Ca2MgWO6 (P21/c), Ca on Mg's site by r2SCAN with HSE06 band edges (remark: further charges may be stable) → emission width at 300 K (electron capture at charge +1) 0.75 eV